Simulation summary

## cubic CuIn4 (space group Im-3m, No. 229)
r²SCAN+rVV10 results
cell volume V (10 atoms): 237.2 Å³
volume per atom: 23.72 Å³

## cubic Ca3YO4 (space group Pm-3m, No. 221)
r2SCAN results
unit-cell volume (Z = 1): 109.3 Å³

## trigonal AgPd2AuSn2 (space group P3m1, No. 156)
PBEsol results
cell volume V: 105.5 Å³
number of formula units Z: 1

## Ni2Si (space group Pnma)
r2SCAN results
cell volume (12 atoms): 127.8 Å³

## orthorhombic hafnium oxynitrate (space group Pbcn, No. 60)
r²SCAN+rVV10 results
conventional cell volume: 470.4 Å³
number of formula units Z: 4

## Hf3Pt (space group Pm-3n)
HISS results
cell volume V (8 atoms): 156.4 Å³

## trigonal AcCoTcO6 (space group P312, No. 149)
r²SCAN+U results
conventional cell volume (Z = 1): 118.4 Å³

## zinc-blende gallium nitride
PBE results
cell volume (Z = 4): 94.37 Å³

## orthorhombic KSr2CuO3 (space group Pmma, No. 51)
r2SCAN results
unit-cell volume (Z = 2): 245.4 Å³

## monoclinic Cs2Rh2NiS4 (space group Cm, No. 8)
r2SCAN results
cell volume V (36 atoms): 918.4 Å³

## CdI2-type magnesium iodide (space group P-3m1, No. 164)
PBE+D3(BJ)+SOC results
unit-cell volume: 100.7 Å³
number of atoms in the cell: 3

## orthorhombic ZrGeTe4 (space group Cmc2_1, No. 36)
HSE06+D3 results
volume of the unit cell (Z = 4): 654.2 Å³
volume per atom: 27.26 Å³

## Co3AgAl4 (space group P3m1)
r²SCAN+rVV10 results
unit-cell volume (8 atoms): 109.2 Å³
volume per atom: 13.65 Å³

## tetragonal HfZrS4 (space group P-4m2, No. 115)
PBEsol results
volume of the conventional unit cell: 119.1 Å³
number of formula units Z: 1
volume per atom: 19.86 Å³

## tetragonal barium diselenide (space group I4/mmm, No. 139)
r²SCAN+rVV10 results
unit-cell volume: 194.3 Å³
number of formula units Z: 2
volume per atom: 32.38 Å³

## tetragonal K3SbO4 (space group I-42m, No. 121)
PBE results
unit cell volume (16 atoms): 364.3 Å³
volume per atom: 22.77 Å³

## GdZnSbO (space group P4/nmm)
r2SCAN results
volume of the conventional unit cell: 159.0 Å³
number of atoms in the cell: 8

## cubic NbMo2 (space group Fd-3m, No. 227)
r2SCAN results
volume of the unit cell: 410.4 Å³
number of atoms in the cell: 24

## monoclinic MgSiTeO5 (space group C2/c, No. 15)
r²SCAN+rVV10 results
cell volume (Z = 4): 412.5 Å³

## BiPO4 (space group Pbcn)
r2SCAN results
unit cell volume (Z = 4): 293.8 Å³
volume per atom: 12.24 Å³

## tetragonal VCoGe (space group P4/nmm, No. 129)
PET-OMat-S (machine-learned potential) results
volume of the conventional unit cell: 88.15 Å³
number of formula units Z: 2

## AgCu2Al (space group I4/mmm)
PBEsol results
unit cell volume: 107.2 Å³
number of atoms in the cell: 8

## monoclinic HfTa2NbN4 (space group P2/m, No. 10)
r²SCAN+rVV10 results
unit-cell volume: 86.72 Å³
number of formula units Z: 1

## monoclinic Sr3Ge2P2 (space group P2_1/m, No. 11)
r²SCAN+rVV10 results
unit cell volume (14 atoms): 416.8 Å³